| Crystal | Space group | System | Theory | Remark | Directionally averaged hole effective mass (harmonic mean) [m_0] |
|---|---|---|---|---|---|
| KHIBr | P63mc | - | GGA-PBEsol | doubtful | 2.245 |
| Ba₄Sr₃MgSn₄ | Pm, monoclinic | - | r²SCAN | - | 1.104 |
| Ag2SiS3 | C2/c | - | AK13 | - | 1.543 |
| BaAs₂O₆ | C2/c, monoclinic | -0.75% strain applied along the [001] axis | GGA-PBEsol | doubtful | 1.751 |
| LiAlSe₂ (lithium aluminum diselenide) | I4/mcm, tetragonal | - | GGA-PBEsol | - | 0.642 |
| Mg2Zn3S4Se | I-4m2 | - | r²SCAN | - | 0.533 |
| Ag₂ZnSiSTe₃ | Cm, monoclinic | - | TM | - | 0.510 |
| Sr₄AsP₁₁ | P1, triclinic | - | r²SCAN+D4+SOC | doubtful | 0.848 |
| BaPb₂Br₅Cl | Cm, monoclinic | - | GGA-PBEsol | doubtful | 2.631 |